LiMoO<sub>2</sub> (P-1, no. 2) (temperature: 900, bands: hse06, carriers: electrons, doping: 19) was studied in strained cells' stresses (r2SCAN), where its longitudinal modulus, as AMSET was given it equals 304 GPa.